- KAuS2O8 (P-1): HSE06 ρ 3.945 g/cm3, mean nearest-neighbour (NN) spacing 1.619 Å, a-axis lattice constant 4.331 Å
- PbGa$_2$O$_4$ (Ama2, No. 40): r²SCAN ρ 6.43 g/cm3, energy relative to competing phases 1 meV per atom, E$_{coh}$ 4.68 eV atom⁻¹
- CuNiS4 (P21/c): r²SCAN ρ 4.43 g/cm3, energy relative to competing phases 7 meV per atom, E$_{coh}$ 3.70 eV atom⁻¹, density of states at the Fermi level 0.30 per eV per atom
- tetragonal K2PtSiTe4 (I4/mcm): r2SCAN+rVV10 ρ 5.38 g/cm3, energy relative to competing phases 77 meV per atom, E$_{coh}$ 3.51 eV atom⁻¹
- Zn$_5$Ga$_{10}$Ge$_5$As$_6$P$_{14}$ (P1, No. 1): r²SCAN ρ 4.53 g/cm3, energy relative to competing phases 7 meV per atom, E$_{coh}$ 3.38 eV atom⁻¹
- Ag$_2$Sb$_2$MnSe$_6$ (C2, No. 5), C2 configuration, 67% heteroatomic pairs: r²SCAN ρ 6.275 g/cm3, mean nearest-neighbour (NN) spacing 2.707 Å
- NiFeVO$_5$ (C2/c, No. 15): r2SCAN+U ρ 4.25 g/cm3, energy relative to competing phases 43 meV per atom
- SrIrSb$_2$ (Cmcm, No. 63): r2SCAN+rVV10 ρ 8.45 g/cm3
- Ca$_3$YZn$_4$ (Amm2, No. 38): r²SCAN ρ 3.88 g/cm3, energy relative to competing phases 44 meV per atom, E$_{coh}$ 2.28 eV atom⁻¹, density of states at the Fermi level 0.88 per eV per atom
- Au2Hf3Zr4N6 (R-3m): r²SCAN ρ 11.35 g/cm3, energy relative to competing phases 67 meV per atom, E$_{coh}$ 6.80 eV atom⁻¹, density of states at the Fermi level 0.28 per eV per atom
- Ca$_4$TiN$_4$ (P$\bar{1}$, No. 2): r²SCAN ρ 3.11 g/cm3, energy relative to competing phases -51 meV per atom, E$_{coh}$ 4.93 eV atom⁻¹
- CaC$_2$O$_2$N$_2$ (R3c, No. 161): r²SCAN ρ 2.68 g/cm3
- Sc$_6$Hf$_8$N$_{15}$ (I4/m, No. 87): r²SCAN ρ 9.30 g/cm3, energy relative to competing phases 22 meV per atom, E$_{coh}$ 7.11 eV atom⁻¹, density of states at the Fermi level 0.18 per eV per atom
- Mg3B5C (P-6m2): PBEsol ρ 2.82 g/cm3, energy relative to competing phases 48 meV per atom, density of states at the Fermi level 0.18 per eV per atom
- As$_4$S$_5$ (P2$_1$/m, No. 11): r2SCAN+rVV10 ρ 3.36 g/cm3, energy relative to competing phases 9 meV per atom, E$_{coh}$ 3.23 eV atom⁻¹; vs expt.: density 3.385 g/cm³ (uzonite)
- ordered Mg$_{0.25}$Cd$_{1.75}$Si (P$\bar{4}$3m, No. 215): r²SCAN ρ 5.852 g/cm3, mean nearest-neighbour (NN) spacing 2.762 Å, a-axis lattice constant 6.399 Å, average distance from Mg to its 4 nearest neighbors 2.744 Å, average distance from Cd to its 4 nearest neighbors 2.775 Å
- Pb$_{31}$SnSe$_{32}$ (Pm$\bar{3}$m, No. 221): r2SCAN+rVV10 ρ 8.12 g/cm3, energy relative to competing phases 2 meV per atom, E$_{coh}$ 3.55 eV atom⁻¹
- melt-quenched amorphous Al$_{0.43}$Si$_{0.21}$Hf$_{0.18}$Ta$_{0.18}$O$_x$: r2SCAN+rVV10 (remark: a learned potential made the glass) mass density 5.227 g/cm3, Young's modulus (Y) 112.495 GPa, mean cationic coordination number ⟨CN⟩ 4.948, avg. bond length 1.878 Å, energy of formation from the elements -3.200 eV atom⁻¹
- Ti$_3$GaC (Pm$\bar{3}$m, No. 221): r²SCAN ρ 5.25 g/cm3, energy relative to competing phases 54 meV per atom, E$_{coh}$ 5.61 eV atom⁻¹, density of states at the Fermi level 0.56 per eV per atom
- RbAu$_3$In$_4$ (P4/mmm, No. 123): r²SCAN ρ 9.20 g/cm3, energy relative to competing phases 20 meV per atom, E$_{coh}$ 2.89 eV atom⁻¹, density of states at the Fermi level 0.41 per eV per atom
- Hf3Zr2VN6 (P3m1): r²SCAN ρ 10.46 g/cm3, mean nearest-neighbour (NN) spacing 2.233 Å, a-axis lattice constant 3.105 Å, length of lattice vector c 16.22 Å, mean V-site bond distance (CN = 6) 2.175 Å
- ullmannite-type PdSbS: r²SCAN ρ 7.10 g/cm3, energy relative to competing phases -45 meV per atom, E$_{coh}$ 3.65 eV atom⁻¹, density of states at the Fermi level 0.35 per eV per atom
- LaGe (Cmcm, No. 63): r²SCAN ρ 6.50 g/cm3, energy relative to competing phases 11 meV per atom, E$_{coh}$ 4.84 eV atom⁻¹, density of states at the Fermi level 0.55 per eV per atom
- Sm$_2$IrAg (P2$_1$/m, No. 11): PBEsol ρ 10.62 g/cm3, energy relative to competing phases -8 meV per atom, density of states at the Fermi level 0.65 per eV per atom
- amorphous Co53Fe27B12Si8: r²SCAN (remark: a learned potential made the glass) mass density 7.85 g/cm3
- Sc$_{12}$C$_5$N (C2/m, No. 12): r²SCAN ρ 3.23 g/cm3, energy relative to competing phases 14 meV per atom, E$_{coh}$ 5.78 eV atom⁻¹, density of states at the Fermi level 0.41 per eV per atom
- Na$_3$Sn (I4/mmm, No. 139): r²SCAN ρ 2.82 g/cm3, energy relative to competing phases 36 meV per atom, E$_{coh}$ 1.81 eV atom⁻¹, density of states at the Fermi level 0.33 per eV per atom
- Hf$_2$TiN$_3$ (P$\bar{3}$m1, No. 164): r²SCAN ρ 11.30 g/cm3, energy relative to competing phases 43 meV per atom, E$_{coh}$ 7.18 eV atom⁻¹, density of states at the Fermi level 0.34 per eV per atom
- Ca$_4$RuO$_6$ (R$\bar{3}$c, No. 167): r²SCAN ρ 4.25 g/cm3, energy relative to competing phases 15 meV per atom, E$_{coh}$ 5.56 eV atom⁻¹
- BaMg$_2$F$_7$ (Cmmm, No. 65): r²SCAN ρ 4.08 g/cm3
- ScCo2Si2 (I4/mmm): r²SCAN ρ 5.43 g/cm3, energy relative to competing phases -58 meV per atom, E$_{coh}$ 5.27 eV atom⁻¹, density of states at the Fermi level 0.42 per eV per atom
- Fe3TiO6 (P1): r2SCAN+U ρ 5.00 g/cm3